First-principles data

r2SCAN+U+rVV10 shifted to the HSE06 gap run on Tl2PbCrCl6 (P-1) finished: long-wavelength refractive index = 1.97, clamped-ion dielectric permittivity ε(∞) = 3.89, refractive index at a wavelength of 589 nm = 2.03, long-wavelength Δn = 0.051, Δn(589 nm) = 0.064, V-number = 23
r2SCAN with HSE06 band edges run on AgSnO₅P (C2/c), V_{O} center, site 8f at 0.18 0.42 0.9 (remark: further charges may be stable) finished: ZPL (e⁻ capture at q = +1) = 1.74 eV, relaxation energy for electron capture in charge state +1 = 1.32 eV, average phonon energy for electron capture in charge state +1 = 28 meV, classical barrier for electron capture by multiphonon emission at a center of charge +1 = 0.03 eV
DFT-r2SCAN run on ZnAu₅Tb₃ (Cmcm) (remark: 4f levels left out) finished: theoretical band gap = 0.00 eV
r2SCAN+rVV10 run on Li2BaGeTeS3 (Cm) finished: energy offset between the first and second valence bands = 0.42 eV
r2SCAN+D4 run on Lu2SiI2 (R-3m) finished: ρ_calc = 6.78 g/cm3, ΔE vs. competing phases = -29 meV atom⁻¹
DFT-r2SCAN run on Pt₃Ta (P2₁/m) finished: plasma frequency ωp = 2.62 eV, r.m.s. Fermi speed = 3.55 ×10⁵ m/s, resistivity–mean free path product (ρλ) = 28.4 ×10⁻¹⁶ Ω m², min. plasma freq. = 1.99 eV, ħω_p (max) = 3.00 eV, ρ × λ (best axis) = 22.8 ×10⁻¹⁶ Ω m²
DFT-r2SCAN run on Ga₃Cu₄Ca₂Ge (P4̄m2) finished: average volume of calcium atoms by Bader partitioning = 13.8 Å3, average volume of copper atoms by Bader partitioning = 17.2 Å3, average volume of gallium atoms by Bader partitioning = 18.9 Å3, average volume of germanium atoms by Bader partitioning = 20.8 Å3
r2SCAN and HSE06 run on MnLa₂O₂Se₂ (Cmc2₁) finished: elastic modulus c11 = 148 GPa, elastic modulus c12 = 54.8 GPa, elastic modulus c13 = 39.4 GPa, elastic modulus c22 = 120 GPa, elastic modulus c23 = 55.1 GPa, elastic modulus c33 = 98.7 GPa
DFT-r2SCAN run on Co₂Ca₂CSi (C2/m) finished: average volume per atom = 16.9 Å³/atom
DFT-r2SCAN run on Al₃Co₄Ge (Pmmm), -3% uniaxial strain along [001] finished: magnetization M = 0.22 μ_B/atom
DFT-HSE06 run on zirconium silicate (I4₁/amd), N_{O} center (remark: N_O(+5) can rearrange into a lower defect; N_O(+5) may not be converged; the host may rearrange around N_O(+5); shallow levels aren't counted) finished: most positive stable charge state = 5 e
DFT-r2SCAN run on RhRbCsF₆ (P3m1) finished: AFM–PM transition temperature TN = 3.3 K, TMF = 6.6 K, θCW = -4.3 K, width of the magnon spectrum = 3.7 meV, maximum spin-wave velocity = 2.1 km/s, magnon velocity (minimum) = 0.80 km/s